Computed values

compound & space group & functional & result \\
\hline
Sn4GeS5 & I4 & DFT-PBEsol & unit cell volume 460.2 Å³; number of formula units Z 2 \\
SrPb3F8 & R-3m & PBE0 & volume of the unit cell (hexagonal axes, 36 atoms) 620.6 Å³ \\